First-principles data

DFT (r2SCAN) run on HfNb3Mn4 (No. 123) finished: imaginary part of the interband dielectric function at 0.5 eV = 10, imaginary part of the interband dielectric function at 0.75 eV = 12, imaginary part of the interband dielectric function at 1 eV = 14, imaginary part of the interband dielectric function at 1.25 eV = 18, imaginary part of the interband dielectric function at 1.5 eV = 29, imaginary part of the interband dielectric function at 2 eV = 38
DFT (r2SCAN) run on Hf3Pt3Zn2 (P63/mcm) finished: imaginary part of the interband dielectric function at 0.5 eV = 52, imaginary part of the interband dielectric function at 0.75 eV = 35, imaginary part of the interband dielectric function at 1 eV = 37, imaginary part of the interband dielectric function at 1.25 eV = 34, imaginary part of the interband dielectric function at 1.5 eV = 27, imaginary part of the interband dielectric function at 2 eV = 22
DFT (r2SCAN) run on Ba2CaAu3Sn4 (No. 115) finished: imaginary part of the interband dielectric function at 0.5 eV = 76, imaginary part of the interband dielectric function at 0.75 eV = 32, imaginary part of the interband dielectric function at 1 eV = 20, imaginary part of the interband dielectric function at 1.25 eV = 16, imaginary part of the interband dielectric function at 1.5 eV = 19, imaginary part of the interband dielectric function at 2 eV = 16
r2SCAN+rVV10 run on Ta3S2 (No. 139) finished: imaginary part of the interband dielectric function at 0.5 eV = 64, imaginary part of the interband dielectric function at 0.75 eV = 45, imaginary part of the interband dielectric function at 1 eV = 29, imaginary part of the interband dielectric function at 1.25 eV = 25, imaginary part of the interband dielectric function at 1.5 eV = 26, imaginary part of the interband dielectric function at 2 eV = 16
DFT (r2SCAN) run on Sc3Pt2Si3 (No. 63) finished: imaginary part of the interband dielectric function at 3 eV = 12, imaginary part of the interband dielectric function at 5 eV = 10
DFT (r2SCAN) run on Ni2ZnSi (No. 123) finished: imaginary part of the interband dielectric function at 0.5 eV = 42, imaginary part of the interband dielectric function at 0.75 eV = 29, imaginary part of the interband dielectric function at 1 eV = 28, imaginary part of the interband dielectric function at 1.25 eV = 18, imaginary part of the interband dielectric function at 1.5 eV = 10, imaginary part of the interband dielectric function at 2 eV = 8.4
DFT (r2SCAN) run on YZr2Rh (No. 71) finished: imaginary part of the interband dielectric function at 3 eV = 11, imaginary part of the interband dielectric function at 5 eV = 9.2
DFT (r2SCAN) run on Ca2MgCu3Ga4 (No. 115) finished: imaginary part of the interband dielectric function at 3 eV = 7.6, imaginary part of the interband dielectric function at 5 eV = 5.0
DFT (r2SCAN) run on LaNiGe (No. 109) finished: imaginary part of the interband dielectric function at 0.5 eV = 69, imaginary part of the interband dielectric function at 0.75 eV = 43, imaginary part of the interband dielectric function at 1 eV = 43, imaginary part of the interband dielectric function at 1.25 eV = 24, imaginary part of the interband dielectric function at 1.5 eV = 18, imaginary part of the interband dielectric function at 2 eV = 14
DFT (r2SCAN) run on TiGa6 (No. 194) finished: imaginary part of the interband dielectric function at 0.5 eV = 69, imaginary part of the interband dielectric function at 0.75 eV = 70, imaginary part of the interband dielectric function at 1 eV = 36, imaginary part of the interband dielectric function at 1.25 eV = 36, imaginary part of the interband dielectric function at 1.5 eV = 26, imaginary part of the interband dielectric function at 2 eV = 34
DFT (r2SCAN) run on NdRh3C (No. 221) finished: imaginary part of the interband dielectric function at 0.5 eV = 18, imaginary part of the interband dielectric function at 0.75 eV = 22, imaginary part of the interband dielectric function at 1 eV = 23, imaginary part of the interband dielectric function at 1.25 eV = 22, imaginary part of the interband dielectric function at 1.5 eV = 20, imaginary part of the interband dielectric function at 2 eV = 21
DFT (r2SCAN) run on La2Ni3AuGe4 (No. 115) finished: imaginary part of the interband dielectric function at 0.5 eV = 46, imaginary part of the interband dielectric function at 0.75 eV = 36, imaginary part of the interband dielectric function at 1 eV = 26, imaginary part of the interband dielectric function at 1.25 eV = 22, imaginary part of the interband dielectric function at 1.5 eV = 16, imaginary part of the interband dielectric function at 2 eV = 15
DFT (r2SCAN) run on TiVMo4 (No. 12) finished: imaginary part of the interband dielectric function at 0.5 eV = 66, imaginary part of the interband dielectric function at 0.75 eV = 58, imaginary part of the interband dielectric function at 1 eV = 46, imaginary part of the interband dielectric function at 1.25 eV = 37, imaginary part of the interband dielectric function at 1.5 eV = 33, imaginary part of the interband dielectric function at 2 eV = 29
DFT (r2SCAN) run on SrMg5Si3 (No. 63) finished: imaginary part of the interband dielectric function at 0.5 eV = 0.25, imaginary part of the interband dielectric function at 0.75 eV = 0.80, imaginary part of the interband dielectric function at 1 eV = 1.6, imaginary part of the interband dielectric function at 1.25 eV = 5.0, imaginary part of the interband dielectric function at 1.5 eV = 9.7, imaginary part of the interband dielectric function at 2 eV = 23
DFT (r2SCAN) run on LaNi3Zn9 (No. 12) finished: imaginary part of the interband dielectric function at 0.5 eV = 132, imaginary part of the interband dielectric function at 0.75 eV = 65, imaginary part of the interband dielectric function at 1 eV = 36, imaginary part of the interband dielectric function at 1.25 eV = 25, imaginary part of the interband dielectric function at 1.5 eV = 21, imaginary part of the interband dielectric function at 2 eV = 19
DFT (r2SCAN) run on Zr2Rh3In2 (R-3m) finished: imaginary part of the interband dielectric function at 3 eV = 14, imaginary part of the interband dielectric function at 5 eV = 12